HfNi2Si2 (I4/mmm) | DFT-LDA | volume of the conventional unit cell (Z = 2): 129.0 Å³ | volume per atom: 12.90 Å³
orthorhombic In2Pd2RuMg3Ge (Amm2, #38) | r2SCAN meta-GGA | cell volume (18 atoms): 317.6 Å³ | volume per atom: 17.65 Å³
tetragonal SnGeSi4 (I-4m2, #119) | GFN1-xTB (tight binding) | unit cell volume: 285.4 Å³ | number of formula units Z: 2
monoclinic sodium lead mercury chloride Na2PbHg3Cl12 (P2/m, #10) | HSE06+D3 | cell volume (18 atoms): 485.6 Å³
tetragonal MgO (magnesium oxide) (I4/m, #87) | DFT (PBEsol) | conventional cell volume: 226.4 Å³ | number of atoms in the cell: 16
monoclinic Co-Pd-Ni compound Co2PdNi2 (C2/m, #12) | HSE06 hybrid DFT | unit cell volume (Z = 2): 126.3 Å³ | volume per atom: 12.63 Å³
tetragonal zirconium nickel silicide ZrNi2Si2 (I4/mmm, #139) | r2SCAN meta-GGA | unit cell volume (10 atoms): 135.6 Å³
L21 SnMnRh2 | r²SCANh | cell volume V (Z = 4): 243.7 Å³
ZrTiO4 (I41md) | DFT (PBEsol) | unit-cell volume: 276.7 Å³ | number of atoms in the cell: 24
hexagonal Ho-Eu-Fe-Ga compound Ho5Eu3FeGa3 (P63mc, #186) | PBE+U | volume of the unit cell: 646.1 Å³ | number of atoms in the cell: 24
scheelite-type strontium molybdate (I41/a, #88) | PET-OMat-S (machine-learned potential) | cell volume V: 363.6 Å³ | number of formula units Z: 4
monoclinic lithium molybdenum oxide LiMo3O8 (C2/m, #12) | r²SCAN+U | conventional cell volume: 329.8 Å³ | number of formula units Z: 2
monoclinic C5H6N2O4 (C2/c, #15) | r²SCAN+rVV10 | cell volume V: 617.4 Å³ | number of atoms in the cell: 68 | volume per atom: 9.080 Å³
orthorhombic ordered Rb0.25K0.75Na0.5Li0.5Te (Fmm2, #42) | PET-OMat-S (machine-learned potential) | unit cell volume (48 atoms): 1634 Å³
rhombohedral MgPb4Se4Te (R3m, #160) | PET-OMAD-S (machine-learned potential) | unit cell volume (hexagonal axes): 834.0 Å³ | number of formula units Z: 3
hexagonal zirconium vanadium carbide Zr2VC (P63/mmc, #194) | SevenNet-0 (machine-learned potential) | volume of the unit cell (Z = 2): 140.7 Å³
YPtAl3 (Pnma) | r2SCAN meta-GGA | volume of the conventional unit cell: 377.0 Å³ | number of atoms in the cell: 20
ScCdGe (P63mc) | r2SCAN meta-GGA | unit cell volume: 118.0 Å³ | number of formula units Z: 2
orthorhombic barium indium gallium silicide Ba4In3Ga3Si2 (Imm2, #44) | HSE06 hybrid DFT | unit cell volume: 739.9 Å³ | number of formula units Z: 2
orthorhombic MgKRbSiTe2Se2 (Cmm2, #35) | r²SCAN+rVV10 | volume of the unit cell (32 atoms): 968.3 Å³
monoclinic C4H6N6S3 (C2/c, #15) | r²SCAN+D3(BJ) | unit cell volume: 890.2 Å³ | number of formula units Z: 4 | volume per atom: 11.71 Å³
HgMoF3 (Pm-3m) | r²SCAN+U | volume of the unit cell (Z = 1): 76.40 Å³
tetragonal sodium bismuth arsenide Na6BiAs (P4/mmm, #123) | DFT (PBEsol) | volume of the unit cell (Z = 1): 199.0 Å³
double perovskite strontium copper tungstate | LAK | conventional cell volume (20 atoms): 255.7 Å³